First-principles data

[r2SCAN meta-GGA] BiIr2O6 (space group P-31m), 193Ir Mössbauer resonance: isomer shift (IS) at the Ir site relative to Ir metal = -0.66 mm/s
[G₀W₀@r²SCAN] Ru2Ge3 (space group P-4c2): smallest direct quasiparticle gap from G0W0 on top of r2SCAN = 0.79 eV, lowest direct bandgap relative to the fundamental bandgap (one-shot GW from r2SCAN) = 0.00 eV [experiment: band gap = 0.34 eV (tetragonal high-temperature phase, high-temperature phase, gap derived from resistivity, resistivity vs temperature)]
[MACE-MPA-0 (machine-learned potential)] TiNbMo5 (space group Fmm2), -1% uniaxial strain along [010]: total energy per atom referenced to zero strain = 1.068 meV/atom, σ_uniaxial (tensile > 0) = -2.109 GPa
[r²SCAN+rVV10] C15H13Br2CoN5S (space group P-1): E above hull = 319 meV/atom, E_coh per atom = 4.86 eV/atom, density = 1.88 g cm⁻³
[r2SCAN meta-GGA] CrCu4 (space group P-1) (remark: not the ground state): DOS within ~0.4 eV of E_F = 0.443 states/eV per atom, highest spin magnetic moment among all atomic sites = 3.230 Bohr magnetons
[r²SCAN+rVV10] C9H13ClN2O5 (space group P-1): m_e* = 17.00 m_0
[r²SCAN+rVV10] Hg2AuGaTe4 (space group I-42m), (001)-oriented surface: surface energy σ = 0.3 J m⁻²
[r²SCAN+rVV10 shifted to the HSE06 gap] KLiHgTe2 (space group I-4m2): ordinary refractive index at 589 nm = 3.17, refractive index at 589 nm for light polarized along c = 3.15
[r²SCAN+rVV10] CaCoP (space group P4/nmm): density of electronic states at ε_F = 0.47 per eV per atom
[r²SCAN+rVV10] Li6BP(PO4)2 (space group Pm): density = 2.34 g cm⁻³, energy above the convex hull of competing phases = 90 meV/atom, E_coh per atom = 5.03 eV/atom
[r²SCAN + SOC] wolframite-type gallium tantalate, free carriers (electrons): max. power factor/τ (T = 300 K) = 16 ×10¹⁰ W/(m K² s), max. power factor/τ (T = 600 K) = 40 ×10¹⁰ W/(m K² s), max. power factor/τ (T = 900 K) = 58 ×10¹⁰ W/(m K² s)
[r²SCAN+rVV10 with HSE06 band edges] cubic GaN(110)/Ag2MoO4(110): ΔE_v (GaN relative to Ag2MoO4) = -0.14 eV, ΔE_c (GaN relative to Ag2MoO4) = -0.63 eV
[r2SCAN meta-GGA] xenotime-type scandium arsenate, at 600 K: lattice thermal conductivity κ_L in the a direction = 4.7 W m-1 K-1, κ_lat (b axis) = 4.7 W m-1 K-1, κ_lat (c axis) = 5.8 W m-1 K-1
[r2SCAN meta-GGA] Fe3SnGe (space group R-3m): Fe atomic magnetic moment μ(Fe) = 2.57 Bohr magnetons, Sn atomic magnetic moment μ(Sn) = -0.08 Bohr magnetons, Ge atomic magnetic moment μ(Ge) = -0.16 Bohr magnetons
[r2SCAN meta-GGA] FeRh6Ga (space group C2/m): electric field gradient (EFG) V_zz at iron nuclei = -0.37 ×10²¹ V/m², asymmetry parameter of the electric field gradient at Fe = 0.47, electric field gradient (EFG) V_zz at gallium nuclei = -0.90 ×10²¹ V/m², asymmetry parameter of the electric field gradient at Ga = 0.23, size of the Ga NMR quadrupolar coupling C_Q = 3.70 MHz, position of the highest-frequency peak in the gallium NQR spectrum = 1.87 MHz
[r2SCAN meta-GGA] Tb2Pd5Ge2 (space group C2/m), (31-2)-oriented surface: vacuum work function = 4.2 eV
[r2SCAN meta-GGA] IrPt3Sb8 (space group R-3): total DOS at the Fermi energy calculated with SOC = 0.33 per eV per atom
[r2SCAN meta-GGA] AlV/a-Al2O3 interface (remark: a learned potential made the glass): vacuum work function of the electrode cleaved from the insulator = 4.18 eV, unrelaxed W_sep = 1.51 J m⁻²
[r2SCAN meta-GGA] BaSr4Al5Sn (space group P-6m2): average interband dielectric loss factor ε″ over the 800–2500 nm band = 24
[r²SCAN+U] Sr4Ti3VO12 (space group I4/mmm): m_e* = 1.00 m_0
[HSE06 + SOC] Zn0.6875Cd0.3125Se/MgS on Hg0.125Zn0.875Se(001): ΔE_c (MgS relative to Zn0.6875Cd0.3125Se) = 0.913 eV, ΔE_v (Zn0.6875Cd0.3125Se relative to MgS) = 1.648 eV, calculated band gap E_g of Zn0.6875Cd0.3125Se = 1.902 eV, calculated band gap E_g of MgS = 4.462 eV
[PET-OMAD-S (machine-learned potential)] Zr2TiAu (space group P4/mmm): compression modulus = 111 GPa
[r²SCAN+U] MnVF5 (space group C2/c), (001)-oriented surface, terminated by half a layer of MnF, with F beneath: surface energy σ = 0.8 J m⁻²
[r2SCAN meta-GGA] Sc3MgN (space group Cm): worst-axis ρ_0λ = 125 ×10⁻¹⁶ Ω m²